Li2BaSnO4 (lithium barium tin oxide) (space group No. 121)
functional: DFT (PBEsol)
low-frequency dielectric constant: 10.7

zabuyelite (Li2CO3) (space group No. 15)
functional: HSE06+D3
low-frequency dielectric constant: 5.2
measured: static permittivity 4.9 (monoclinic, at 166 kHz)

AgBiCu2F8 (silver bismuth copper fluoride) (space group No. 97)
functional: r2SCAN and HSE06
low-frequency dielectric constant: 10.3

LaF3 (lanthanum fluoride) (space group No. 194)
functional: r2SCAN meta-GGA
low-frequency dielectric constant: 16.3
measured: LaF3 (hexagonal, P-3c1): static permittivity 13

In2S3 (indium sulfide) (space group No. 36)
functional: r2SCAN and r2SCAN+rVV10
low-frequency dielectric constant: 11.3
measured: In2S3 (β, I41/amd): static permittivity 13.5 (300 K, n-type)

ZnBa2Te2F2 (space group No. 115)
functional: DFT (PBEsol)
low-frequency dielectric constant: 12.9

Zn2Si2As3P (space group C2)
functional: DFT (PBEsol)
remark: doubtful
low-frequency dielectric constant: 14.0

Na2RbFrOBr2 (space group No. 107)
functional: DFT-LDA
low-frequency dielectric constant: 7.0

Pb2SnO4 (lead tin oxide) (space group No. 135)
functional: r2SCAN meta-GGA
low-frequency dielectric constant: 12.8

BaSiN2 (space group No. 122), biaxially strained by +2.4% in the (110) plane, cell otherwise fixed
functional: DFT (PBEsol)
low-frequency dielectric constant: 32.4

SiO2 (space group C2221), +1.5% uniaxial strain along [001]
functional: r2SCAN+D3(BJ)
low-frequency dielectric constant: 3.9
measured: unstrained SiO2 (amorphous, silica glass): static permittivity 3.8 (298 K)

ordered MgSe0.25Te0.75 (space group No. 160), biaxially strained by -0.8% in the (0001) plane
functional: DFT (PBEsol)
low-frequency dielectric constant: 7.9

Cu2Al2SeS3 (space group C2)
functional: r2SCAN meta-GGA
low-frequency dielectric constant: 8.2

ScGaMoO6 (space group P42nm)
functional: r2SCAN meta-GGA
low-frequency dielectric constant: 41.8

bixbyite In2O3 (space group Ia-3), +2.4% biaxial strain in the (001) plane
functional: r2SCAN meta-GGA
low-frequency dielectric constant: 11.2

Mg6ZrO8 (magnesium zirconium oxide) (space group No. 225)
functional: r2SCAN meta-GGA
low-frequency dielectric constant: 12.2